Simulation summary

Calculations on trigonal calcium thorium iodide (CaThI6) (space group P-31c, trigonal) with HSE yield a calculated min. direct gap of 3.98 eV.

With G0W0@HSE06, we obtain for orthorhombic potassium palladium selenide (K2PdSe10) (space group Pbam, orthorhombic) (lattice parameters and atomic positions from r2SCAN+rVV10) a calculated min. direct gap of 2.05 eV.

With HSE, we obtain for monoclinic potassium sodium protactinium oxide (K2NaPaO4) (space group P2/m, monoclinic) a calculated min. direct gap of 5.12 eV, a calculated Eg (with SOC) of 4.91 eV and a calculated minimum direct band gap with spin-orbit coupling of 4.97 eV.

With r²SCAN+rVV10, we obtain for triclinic C11H14ClN3O3S (space group P-1, triclinic) a calculated min. direct gap of 2.04 eV.

With HSE, we obtain for triclinic As4 Bi6 O20 Zn1 (space group P1, triclinic) a calculated min. direct gap of 4.73 eV, a calculated Eg (with SOC) of 4.16 eV and a calculated minimum direct band gap with spin-orbit coupling of 4.22 eV.

Calculations on rhombohedral indium tantalum fluoride (InTaF6) (space group R-3m, rhombohedral) with HSE yield a calculated min. direct gap of 4.92 eV, a calculated Eg (with SOC) of 4.74 eV and a calculated minimum direct band gap with spin-orbit coupling of 4.79 eV.

With HSE, we obtain for cubic Hf1 O6 Rb2 Te1 (space group Fm-3m, cubic) a calculated min. direct gap of 4.01 eV, a calculated Eg (with SOC) of 3.98 eV and a calculated minimum direct band gap with spin-orbit coupling of 4.02 eV.

Calculations on Te8S (space group C2) with HSE yield a calculated min. direct gap of 0.86 eV.

With HSE, we obtain for tetragonal Cl1 Po1 Sm1 (space group P4/nmm, tetragonal) (remark: 4f levels left out) a calculated min. direct gap of 0.77 eV.

Calculations on Ba5Ho8Zn4O21 (space group I4/m) with HSE (remark: 4f levels left out) yield a calculated min. direct gap of 4.96 eV.

Calculations on triclinic aluminium orthophosphate (AlPO4) (space group P-1, triclinic) with HSE yield a calculated min. direct gap of 7.53 eV and a calculated Eg (with SOC) of 7.53 eV. Experiment gives AlPO4 (phase not stated) an optical gap of 8.1 eV.

Calculations on trigonal potassium sodium niobium bromide (KNaNbBr6) (space group P-31c, trigonal) with HSE yield a calculated min. direct gap of 1.46 eV.